DFT results

| Formula | Method | Debye sound velocity [km s⁻¹] | Highest acoustic velocity v_max over all propagation directions [km s⁻¹] | Speed of the slowest acoustic mode in its slowest direction [km s⁻¹] | Zac (polycrystalline) [MRayl] | Minimum lattice thermal conductivity at 300 K (Cahill model) [W/mK] |
|---|---|---|---|---|---|---|
| tetragonal PbSnF4 | r²SCAN+rVV10 | 1.34 | 3.86 | 0.94 | 19.9 | 0.48 |